Mg2O8Sn3 (#186) was studied in r2SCAN, where its elastic constant C11 equals 299 GPa, its elastic constant C12 equals 118 GPa, its elastic constant C13 equals 77.9 GPa, its elastic constant C33 equals 143 GPa and its elastic constant C44 equals 44.5 GPa. Within r2SCAN+rVV10 and r2SCAN, CdZnTeSe (Cc) is found to have an elastic constant C46 of -0.1 GPa. SrY2MnN4 (Cmcm) was studied in r2SCAN, where its elastic constant C11 equals 256 GPa, its elastic constant C12 equals 64.7 GPa, its elastic constant C13 equals 71.5 GPa, its elastic constant C22 equals 239 GPa, its elastic constant C23 equals 75.5 GPa and its elastic constant C33 equals 268 GPa. Sr4GaGe3 (Pmm2) was studied in r2SCAN, where its elastic constant C44 equals 26.6 GPa, its elastic constant C55 equals 28.4 GPa and its elastic constant C66 equals 41.1 GPa. Within r2SCAN, PdRh4Y5 (#123) is found to have an elastic constant C11 of 151 GPa, an elastic constant C12 of 92.3 GPa, an elastic constant C13 of 93.0 GPa, an elastic constant C33 of 148 GPa, an elastic constant C44 of 36.9 GPa and an elastic constant C66 of 33.4 GPa. Na2O10Te2U (#12) was studied in r2SCAN, where its elastic constant C11 equals 48.5 GPa, its elastic constant C12 equals 19.1 GPa, its elastic constant C13 equals 29.2 GPa, its elastic constant C22 equals 242 GPa, its elastic constant C23 equals 42.4 GPa and its elastic constant C33 equals 140 GPa. Within r2SCAN, PtSe3Y4 (#139) is found to have an elastic constant C11 of 155 GPa, an elastic constant C12 of 38.3 GPa, an elastic constant C13 of 32.3 GPa, an elastic constant C33 of 155 GPa, an elastic constant C44 of 28.3 GPa and an elastic constant C66 of 25.1 GPa. Within r2SCAN, ZrAgZn11 (C2/m) is found to have an elastic constant C11 of 157 GPa, an elastic constant C12 of 72.6 GPa, an elastic constant C13 of 75.3 GPa, an elastic constant C22 of 181 GPa, an elastic constant C23 of 79.7 GPa and an elastic constant C33 of 175 GPa. Within r2SCAN+U and HSE06, NiO8V3 (#5) is found to have an elastic constant C44 of 19.1 GPa, an elastic constant C55 of 19.6 GPa, an elastic constant C66 of 3.6 GPa, an elastic constant C15 of -4.7 GPa, an elastic constant C25 of -1.5 GPa and an elastic constant C35 of 2.4 GPa. Within r2SCAN, CuZn5 (Amm2) is found to have an elastic constant C44 of 51.2 GPa, an elastic constant C55 of 68.4 GPa and an elastic constant C66 of 71.2 GPa. Mg5O30Ti13 (#8) was studied in r2SCAN+U, where its elastic constant C11 equals 286 GPa, its elastic constant C12 equals 94.6 GPa, its elastic constant C13 equals 163 GPa, its elastic constant C22 equals 274 GPa, its elastic constant C23 equals 110 GPa and its elastic constant C33 equals 305 GPa. Within r2SCAN, Bi2InMgO6 (#146) is found to have an elastic constant C15 of -2.1 GPa. Within r2SCAN, ordered Hf0.5Ti0.5Si2 (#38) is found to have an elastic constant C44 of 118 GPa, an elastic constant C55 of 122 GPa and an elastic constant C66 of 136 GPa. ClFeLiMoO4 (#11) was studied in r2SCAN+U, where its elastic constant C11 equals 79.7 GPa, its elastic constant C12 equals 25.7 GPa, its elastic constant C13 equals 31.1 GPa, its elastic constant C22 equals 141 GPa, its elastic constant C23 equals 52.0 GPa and its elastic constant C33 equals 105 GPa. BO2Tl (#76) was studied in r2SCAN, where its elastic constant C16 equals -0.5 GPa. AuHfZr (#107) was studied in r2SCAN, where its elastic constant C11 equals 207 GPa, its elastic constant C12 equals 81.3 GPa, its elastic constant C13 equals 110 GPa, its elastic constant C33 equals 175 GPa, its elastic constant C44 equals 74.2 GPa and its elastic constant C66 equals 47.1 GPa. Zn3BeO4 (I-42m) was studied in r2SCAN, where its elastic constant C11 equals 217 GPa, its elastic constant C12 equals 143 GPa, its elastic constant C13 equals 143 GPa, its elastic constant C33 equals 206 GPa, its elastic constant C44 equals 88.6 GPa and its elastic constant C66 equals 89.6 GPa. Within r2SCAN, O2SbSrTe (#63) is found to have an elastic constant C11 of 97.5 GPa, an elastic constant C12 of 27.5 GPa, an elastic constant C13 of 15.8 GPa, an elastic constant C22 of 52.9 GPa, an elastic constant C23 of 25.4 GPa and an elastic constant C33 of 130 GPa. Mg2O7V2 (#12) was studied in r2SCAN, where its elastic constant C11 equals 145 GPa, its elastic constant C12 equals 83.7 GPa, its elastic constant C13 equals 95.7 GPa, its elastic constant C22 equals 156 GPa, its elastic constant C23 equals 96.2 GPa and its elastic constant C33 equals 200 GPa. Within r2SCAN+rVV10, C10H20Cl2CuN4O10 (P-1) is found to have an elastic constant C11 of 29.6 GPa, an elastic constant C12 of 14.8 GPa, an elastic constant C13 of 13.4 GPa, an elastic constant C22 of 55.4 GPa, an elastic constant C23 of 17.7 GPa and an elastic constant C33 of 30.8 GPa. ZnNb2Se4 (C2/m) was studied in r2SCAN, where its elastic constant C44 equals 61.5 GPa, its elastic constant C55 equals 35.9 GPa, its elastic constant C66 equals 12.5 GPa, its elastic constant C15 equals -4.0 GPa, its elastic constant C25 equals 8.8 GPa and its elastic constant C35 equals -4.7 GPa. CaIrO8Zr2 (#65) was studied in r2SCAN, where its elastic constant C44 equals 57.0 GPa, its elastic constant C55 equals 86.8 GPa and its elastic constant C66 equals 27.0 GPa. Ca3Cr2O8 (#5) was studied in r2SCAN+U and HSE06, where its elastic constant C46 equals -0.5 GPa. Within r2SCAN+U, F2Fe2O12P3Sr2 (#2) is found to have an elastic constant C11 of 89.7 GPa, an elastic constant C12 of 38.0 GPa, an elastic constant C13 of 46.1 GPa, an elastic constant C22 of 136 GPa, an elastic constant C23 of 54.4 GPa and an elastic constant C33 of 153 GPa. ordered Mg0.5Cd0.5Se0.5S0.5 (#156) was studied in r2SCAN+rVV10 and r2SCAN, where its elastic constant C11 equals 80.0 GPa, its elastic constant C12 equals 48.7 GPa, its elastic constant C13 equals 41.7 GPa, its elastic constant C33 equals 87.3 GPa, its elastic constant C44 equals 14.1 GPa and its elastic constant C14 equals -0.7 GPa. Within r2SCAN+rVV10, Ba2Bi3Mg2 (#12) is found to have an elastic constant C11 of 64.8 GPa, an elastic constant C12 of 16.9 GPa, an elastic constant C13 of 18.7 GPa, an elastic constant C22 of 65.4 GPa, an elastic constant C23 of 25.3 GPa and an elastic constant C33 of 55.2 GPa. IrMn3Ti4 (#47) was studied in r2SCAN, where its elastic constant C44 equals 99.8 GPa, its elastic constant C55 equals 67.6 GPa and its elastic constant C66 equals 70.8 GPa. MnS4Ti2 (#12) was studied in r2SCAN, where its elastic constant C44 equals 42.4 GPa, its elastic constant C55 equals 40.4 GPa, its elastic constant C66 equals 50.1 GPa, its elastic constant C15 equals -2.0 GPa, its elastic constant C25 equals -1.8 GPa and its elastic constant C35 equals -5.5 GPa. B2Ba2ClGdO6 (#11) was studied in r2SCAN, where its elastic constant C46 equals -17.5 GPa. Within r2SCAN+rVV10, CH5PO3N2 (#2) is found to have an elastic constant C45 of -1.4 GPa, an elastic constant C46 of -1.6 GPa and an elastic constant C56 of -4.1 GPa. NiSn2Y2 (#12) was studied in r2SCAN, where its elastic constant C46 equals -4.9 GPa. Within r2SCAN, BCa2Ir2Si2 (#12) is found to have an elastic constant C44 of 46.1 GPa, an elastic constant C55 of 66.6 GPa, an elastic constant C66 of 74.9 GPa, an elastic constant C15 of -20.5 GPa, an elastic constant C25 of 8.3 GPa and an elastic constant C35 of 27.8 GPa.